hexagonal Zr3PdPt2In3 [P-62m, no. 189] / r²SCAN / ratio of absorption cross-section to particle volume for a small sphere suspended in water at wavelengths of 400 to 700 nm: 12 μm²/μm³ / ratio of absorption cross-section to particle volume for a small sphere suspended in water at wavelengths of 700 to 1350 nm: 3.7 μm²/μm³
orthorhombic Cu3Zn4Ga [Pmma, no. 51] / r²SCAN / ε_2 at 0.5 eV excluding the intraband (Drude) term: 96 / ε_2 at 0.75 eV excluding the intraband (Drude) term: 50 / ε_2 at 1 eV excluding the intraband (Drude) term: 27 / ε_2 at 1.25 eV excluding the intraband (Drude) term: 20 / ε_2 at 1.5 eV excluding the intraband (Drude) term: 21 / ε_2 at 2 eV excluding the intraband (Drude) term: 29
orthorhombic La5Sc3 [Cmmm, no. 65] / r²SCAN / C44: 29.3 GPa / C55: 28.3 GPa / C66: 25.9 GPa
W4Se5O3 [Cm] / GGA-PBEsol (remark: doubtful: it includes the strain energy of another functional's geometry) / E_f: -1.03 eV atom⁻¹
C8H10K2N2Zn [C2/c] / r²SCAN+rVV10 / bulk modulus divided by modulus of rigidity: 2.14 / longitudinal speed of sound: 3.37 km s⁻¹ / transverse sound velocity: 1.81 km s⁻¹ / Debye velocity: 2.02 km s⁻¹ / Debye temperature: 255 K / κ_ph,min: 0.70 W/(m K)
trigonal BiRhS2 [P3m1, no. 156] / r²SCAN+rVV10 / mean atomic volume: 20.9 Å3/atom
α-quartz SiO2 (10-10) surface, outermost layer Si, subsurface O / r²SCAN / perpendicular relaxation of the outermost silicon atoms away from the slab's central plane: -0.68 Å
C12H12N2Se2 [P-1], at 3 GPa / PBEsol+D3(BJ) / calculated band gap E_g: 1.82 eV
orthorhombic BaAl4S7 [Pmn21, no. 31], hydrogen at an interstitial site (H_i) / r²SCAN with HSE06 band edges / charge-state transition level (+/−) referenced to the VBM: 2.35 eV / charge-state transition level (+/−) under the CBM: 1.80 eV
SrCaAuBi [F-43m] / r²SCAN+rVV10 / K_0: 44 GPa
VPd5Te [P4/mmm], -1.5% uniaxial strain along [001] / HSE / calculated band gap E_g: 0.00 eV
InSnVCl6 [P312] / r²SCAN+U+rVV10 / average atomic basin volume of indium from Bader analysis: 30.8 Å3 / average atomic basin volume of tin from Bader analysis: 22.2 Å3 / average atomic basin volume of vanadium from Bader analysis: 9.5 Å3 / average atomic basin volume of chlorine from Bader analysis: 32.0 Å3
rhombohedral ordered Mg0.5Hg0.5O [R-3m, no. 166] / GLLB-SC / calculated difference between the direct and fundamental band gaps (GLLB-SC): 0.48 eV
Ca2LaScCu2Se6 [Pm], 1 + 1 superlattice / SG4 (remark: doubtful) / electron effective mass m*: 0.57 m0
tetragonal Ga2TeS4 [I4/m, no. 87], arsenic replacing sulfur (AsS), under the most favorable growth conditions for the defect / r²SCAN+rVV10 with HSE06 band edges / formation energy at the VBM for charge state +1: 1.92 eV / formation energy at the VBM for charge state 0: 2.09 eV / formation energy at the VBM for charge state -1: 2.70 eV
hexagonal Tm6CoBi2 [P-62m, no. 189] / r²SCAN+rVV10 / minimum Tm–Co interatomic distance: 2.79 Å / minimum Tm–Bi interatomic distance: 3.20 Å